Simulation summary

cubic B4As3N [P-43m, cubic] was studied in r2SCAN, where its computed band gap equals 0.30 eV.
Within PBEsol, monoclinic PdPt3Si4 [Pm, monoclinic] (biaxially strained by +2.4% in the (100) plane) is found to have a computed band gap of 0.00 eV.
CsNbMoO6 [Ima2] was studied in an optimally tuned hybrid with spin-orbit coupling, where its computed band gap equals 4.43 eV.
RbAuO2 [Cmcm] was studied in r2SCANh, where its computed band gap equals 2.92 eV.
Within r2SCAN+rVV10, cubic Th7Na [Fm-3m, cubic] is found to have a computed band gap of 0.00 eV.
triclinic BiSbBr2F4 [P1, triclinic] was studied in r2SCAN+rVV10, where its computed band gap equals 3.20 eV.
monoclinic AlYBa2Se5 [P21/m, monoclinic] was studied in r2SCAN+rVV10, where its computed band gap equals 1.67 eV.
Within r2SCAN, AgI [Fm-3m] is found to have a computed band gap of 1.15 eV. Experiment gives AgI (phase not stated) a band gap of 2.8 eV (298 K).
tetragonal MoBaO4 was studied in HSE06, where its computed band gap equals 5.73 eV. When it is measured, the optical gap is 4.3 eV (scheelite, powder, solid-state synthesis at 900 C, crystallite size 154 nm, UV-Vis absorption).
Within PBE, rhombohedral IrMo3O8 [R-3, rhombohedral] (biaxially strained by -1.6% in the (0001) plane) is found to have a computed band gap of 0.00 eV.
tetragonal Na2BrCl [P4/mmm, tetragonal] was studied in GW (G0W0 from PBE), where its computed band gap equals 7.34 eV.
Within r2SCAN+U, CrVMo2O6 [R-3] is found to have a computed band gap of 1.31 eV.
Within HSE06, monoclinic InKO [C2/m, monoclinic] is found to have a computed band gap of 0.87 eV.
Within r2SCAN+rVV10, orthorhombic SnO [Cmcm, orthorhombic] is found to have a computed band gap of 1.48 eV. Measurements on SnO (P4/nmm) find a band gap of 0.7 eV (indirect, approximate).
Within r2SCAN+D4, Zr2TiS6 [P-31m] is found to have a computed band gap of 0.87 eV.
tetragonal FeNi2LiO4 [P4/mmm, tetragonal] was studied in r2SCAN+U, where its computed band gap equals 1.60 eV.
Within HSE06 with spin-orbit coupling, orthorhombic Bi4Zn3MgBa2 [C222, orthorhombic] is found to have a computed band gap of 0.00 eV.
Within HSE06@PBE, orthorhombic HfSnO4 [Cmmm, orthorhombic] is found to have a computed band gap of 4.17 eV.
wurtzite BSb was studied in HSE06, where its computed band gap equals 1.33 eV.
Mg4CoO5 [I4/m] was studied in r2SCAN+U, where its computed band gap equals 3.38 eV.
Within RPBE, rhombohedral ZnBeSeTe [R3m, rhombohedral] (uniaxial [0001] strain of +2%) is found to have a computed band gap of 1.60 eV.
Cs2SnCl4 [Aea2] was studied in DD-r2SCANH with spin-orbit coupling, where its computed band gap equals 4.69 eV.
CsRbPd2Cl6 [Fm-3m] was studied in r2SCAN+rVV10, where its computed band gap equals 0.00 eV.
Within PBEsol, Hf2SnC MAX phase [P63/mmc] is found to have a computed band gap of 0.00 eV.